DFT results

Calculations on Li3FeV(PO4)2(OH)2 (space group P1) with r2SCAN+U yield a mean spins with what they induce (Fe) of 4 μB and a mean spins with what they induce (V) of 2 μB.
With r2SCAN+rVV10, we obtain for ZrTi2S5Se (space group Cm) (on the lattice of ZrSn2S5Se) a lowest optical phonon at the zone centre (negative if imaginary) of -72.76 cm⁻¹.
Calculations on the (321) surface of AlGaIn2Te4 (space group I-42m) with r2SCAN+rVV10 yield a surface energy of 0.3 J/m2.
Calculations on In2Se (space group P63/mmc) (at p = 4 GPa) with SevenNet-l3i5 (machine-learned potential) yield a volume of 25 Å³/atom.
Calculations on ordered Pt3Sn0.5Ge0.5 (space group P4/mmm) with r²SCAN yield a nearest neighbours (Pt–Ge) of 2.77 Å, a nearest neighbours (Pt–Pt) of 2.77 Å and a nearest neighbours (Pt–Sn) of 2.82 Å.
With r2SCAN+rVV10, we obtain for VRbH2Cl8 (space group P-1) an electron density of states mass of 9.0 m_e, an effective density of conduction states at 300 K of 6.8e+20 per cm³, a distance to the next conduction band of 0.02 eV, a hole mass of 3.5 m_e, a hole density of states mass of 5.2 m_e and an effective density of valence states at 300 K of 2.9e+20 per cm³.
With r2SCAN with HSE06 band edges, we obtain for the point defect H_{i} in ZrCu2Na2S4 (space group C2/m) (in the growth environment that most promotes this defect) a formation energy with Fermi level at valence band top (charge +1) of 1.00 eV, a formation energy with Fermi level at valence band top (charge 0) of 1.72 eV and a formation energy with Fermi level at valence band top (charge -1) of 2.62 eV.
With HSE, we obtain for Co2Zr3Sc2 (space group C2/m) a formation energy of 0.0 eV/atom.
With r2SCAN with HSE06 band edges, we obtain for the point defect N_{O} in Al2La4O9 (space group P21/c) (site 4e, (x, y, z) = (0.06, 0.74, 0.88), μ limit with the lowest defect E_form) a formation energy with Fermi level at valence band top (charge +3) of -2.29 eV, a formation energy with Fermi level at valence band top (charge +2) of -1.13 eV, a formation energy with Fermi level at valence band top (charge 0) of 2.06 eV and a formation energy with Fermi level at valence band top (charge -1) of 4.29 eV.
With r2SCAN+rVV10, we obtain for NaCuIn2Se4 (space group I-4) a mean Bader basin volume (Na) of 9.8 Å³, a mean Bader basin volume (Cu) of 16.1 Å³, a mean Bader basin volume (In) of 21.8 Å³ and a mean Bader basin volume (Se) of 36.4 Å³.
With r²SCAN, we obtain for Pd3Sr4P (space group Pmm2) a unscreened plasma energy of free electrons of 2.04 eV, a least unscreened plasma energy over polarisations of 1.30 eV, a lowest plasmon of 6.75 eV, a sunlight absorbed by an opaque piece of 56 %, a daylight through a 10 nm film of 45 % and a width of hyperbolic range of 0.01 eV.
With GGA-PBEsol, we obtain for Zn4Ba2Si3Ge (space group Amm2) a density of 5.753 g/cm³, a mean distance to the nearest neighbour of 2.676 Å, a lattice constant a of 6.301 Å, a lattice constant b of 6.290 Å, a lattice constant c of 10.09 Å and a mean distance from Ba to its 16 nearest neighbours of 3.372 Å.
With r²SCAN, we obtain for Cs2PO3F (space group Pnma) a mean on site force constant (Cs) of 34 N/m, a mean on site force constant (P) of 1024 N/m, a mean on site force constant (O) of 330 N/m and a mean on site force constant (F) of 154 N/m.
Calculations on Gd3NbO7 (space group C2221) (at 15 GPa) with SevenNet-l3i5 (machine-learned potential) yield a volume of 13 Å³/atom.
Calculations on Mn2KCsBr6 (space group C2/c) with r2SCAN+U+rVV10 yield a quadrupole coupling size (K) of 1.13 MHz, a highest NQR line (K) of 0.588 MHz, a field gradient Vzz (Mn) of 3.32 ×10²¹ V/m², a field gradient's asymmetry (Mn) of 0.80, a quadrupole coupling size (Mn) of 26.5 MHz and a highest NQR line (Mn) of 7.24 MHz.
Calculations on NiTaGe (space group Pnma) with r²SCAN yield a density of 12.37 g/cm³, an energy above competing phases of -77 meV/atom, a cohesive energy of 5.95 eV/atom and a states at Fermi level of 0.45 per eV per atom.